Compound	Symmetry	Case	Method	Remark	Result
Tl2BiScS4	P2/m	-	r2SCAN+rVV10	-	Sc quadrupolar coupling constant C_Q (absolute value) 4.50 MHz; highest pure quadrupole resonance frequency of scandium 0.957 MHz
ordered Mg0.5Cd0.5S	I-42d	-	optPBE-vdW	-	calculated E_gap 2.11 eV
ordered Ga0.5Al0.5N	Cm	-	PBEsol	-	volume 10.9 A^3/atom
Cu3MgO4	Pmm2	-	r2SCAN	-	band-gap shift per unit pressure -6.2 meV/GPa; calculated band-gap deformation potential dE_g/d ln V 0.62 eV; calculated volume deformation potential of the minimum direct band gap 0.45 eV; slope of ln(magnetic moment) vs. ln(volume) 0.13; bulk modulus under hydrostatic loading 99.2 GPa
Nd2BiO2	I4/mmm	-	r2SCAN+rVV10	-	shear modulus 35 GPa; modulus of elasticity 91 GPa
Y2Au6Si3	P-62m	-	r2SCAN	-	hyperbolic window width 0.00 eV; average imaginary part of the interband relative permittivity (800–2500 nm) 44
Be16Si16As31N	C2	-	r2SCANh	-	ΔH_f -0.31 eV atom⁻¹
InAl2Sb3	Cc	H_i center, in the growth that favours it most	r2SCAN+rVV10 with HSE06 band edges	-	formation energy with the Fermi level at midgap 1.65 eV
ScNiSb	P6_3/mmc	-	r2SCAN	-	Sb quadrupolar coupling constant C_Q (absolute value) 66.2 MHz; highest pure quadrupole resonance frequency of antimony 19.9 MHz
Ti2AlN (0001) (P6_3/mmc)/As2Te3 (100) (C2/m)	-	-	r2SCAN+rVV10	this method failed a lab check: work of separation	work of separation W_sep 3.11 J m-2
Zr2FeNiSb2	R3m	-	HSE06	-	calculated E_gap 1.35 eV
(In0.25Gd0.75)2O3	Ia-3	random solid solution	r2SCAN	-	mixing enthalpy ΔH_mix 32.2 meV atom⁻¹; regular-solution interaction parameter 0.430 eV per shared site; net spin magnetic moment per atom 0.00 μ_B/atom; mass density 7.51 g/cc; deviation from Vegard's law, (V − V_Vegard)/V_Vegard 0.2 %
Pd2As2O7	C2/c	-	r2SCAN	-	E_hull 52 meV atom⁻¹; cohesive energy (E_coh) 4.02 eV atom⁻¹; mass density 5.30 g/cc
Sr6CrN5	P6_3/mcm	-	r2SCAN	The state that began with all its spins parallel has moments of quite other sizes, and lies 158 meV per spin above this order in r2SCAN, which is far more than in the model. So its spins don't follow the model, and none of these values can be relied on	average spin moment m_s per Cr site including the moments it induces 1.01 μ_B
Ti2WPt	P4/mmm	-	r2SCAN	-	L* 82; CIE a* 0.00; b* 6; CIELAB chroma 6
Sr2Pd3Ge2	C2/m	-	r2SCAN	-	electron occupation of the 4d subshell per palladium atom 9.4; barycentre of the filled part of the Pd 4d band referenced to the Fermi energy -3.11 eV; electron occupation of the 4s subshell per germanium atom 1.6; barycentre of the filled part of the Ge 4s band referenced to the Fermi energy -8.61 eV; electron occupation of the 4p subshell per germanium atom 3.3; barycentre of the filled part of the Ge 4p band referenced to the Fermi energy -2.74 eV
BaDyFe2O5	Pmma	-	HSE06	4f levels left out	calculated E_gap 1.94 eV
orthorhombic MgGeN2	-	-	r2SCAN	-	average partial charge on magnesium by Bader partitioning 1.70 e; average partial charge on germanium by Bader partitioning 2.06 e; average partial charge on nitrogen by Bader partitioning -1.88 e
CaAgSb	Pnma	mobile electrons	HSE06 with spin–orbit coupling	-	thermoelectric power at 900 K and a carrier density of 1e+18 cm⁻³ 13 μV K⁻¹; thermoelectric power at 900 K and a carrier density of 1e+19 cm⁻³ -210 μV K⁻¹; thermoelectric power at 900 K and a carrier density of 1e+20 cm⁻³ -248 μV K⁻¹; thermoelectric power at 900 K and a carrier density of 1e+21 cm⁻³ -103 μV K⁻¹
VMoSiGe3	Cm	-	PBEsol	-	longitudinal sound speed in the polycrystalline material 6.774 km/s; polycrystalline transverse sound velocity 4.204 km/s; Debye temperature from elastic constants 570.8 K
Er7Au2Te2	C2/m	-	r2SCAN	4f levels left out	N(E_F) including spin-orbit coupling 0.58 per eV per atom
LaHfN2	R-3m	-	r2SCAN	-	absorption cross section per unit volume of a small sphere in water from 400 to 700 nm 25 μm²/μm³; absorption cross section per unit volume of a small sphere in water from 700 to 1350 nm 15 μm²/μm³
MgNi2P2	I4/mmm	-	r2SCAN	-	Mg-site V_zz -0.39 ×10²¹ V/m²; magnesium electric field gradient (EFG) asymmetry parameter 0.00; Mg quadrupolar coupling constant C_Q (absolute value) 1.86 MHz; highest pure quadrupole resonance frequency of magnesium 0.557 MHz; Ni-site V_zz 0.76 ×10²¹ V/m²; nickel electric field gradient (EFG) asymmetry parameter 0.00
ScInBiO2	I4mm	+2.4% biaxial strain in the (001) plane	rMS-RPBEl	-	volume 19.4 A^3/atom
Li3Ta7O19	P6_3/m	-	r2SCAN shifted to the HSE06 gap	-	long-wavelength limit of the optical refractive index n_∞ 2.13; ε_∞ 4.55; refractive index at a wavelength of 589 nm 2.19; Δn (long-wavelength limit) 0.047; 589 nm birefringence 0.057; Abbe number 28
CaF2	Fm-3m	Y on Ca's site next to a vacancy of Ca	HSE06	the host may rearrange around Y_Ca–v_Ca(-3); at or just beyond a band edge in HSE06	(1-/3-) level relative to the valence band maximum 9.54 eV; (1-/3-) level's depth below the conduction band minimum -0.09 eV
Sr3CaIr2O9	P-3m1	-	r2SCAN	-	ΔH_f -2.17 eV atom⁻¹
Au2SnBi	P-6m2	P-6m2 order with 50% unlike pairs	LDA	doubtful: it includes the strain energy of another functional's geometry	ΔH_f -0.13 eV atom⁻¹
YPtAl4Ge2	R-3m	-	r2SCAN	-	bulk elastic modulus 96 GPa
TaNb12Ir3	Pmmm	-	r2SCAN	-	bare intraband plasma frequency ħω_p 3.33 eV; minimum unscreened plasma energy over polarizations 2.64 eV; position of the lowest plasmon resonance 22.33 eV; Q_LSP (−ε′/ε″) at 633 nm 0.09; solar absorptance α_s (opaque) 33 %; T_lum (film thickness 10 nm) 12 %
Ba6Ga5O	R-3c	-	r2SCAN	-	5d-projected local density of states at the Fermi level per eV per barium atom 0.46; 4s-projected local density of states at the Fermi level per eV per gallium atom 0.013; 4p-projected local density of states at the Fermi level per eV per gallium atom 0.32; 2p-projected local density of states at the Fermi level per eV per oxygen atom 0.026
Ag3(AsO4)2	P2_1/c	-	r2SCAN	-	mean vibrational wavenumber of the Ag sublattice 132 cm-1; mean vibrational wavenumber of the As sublattice 303 cm-1; mean vibrational wavenumber of the O sublattice 431 cm-1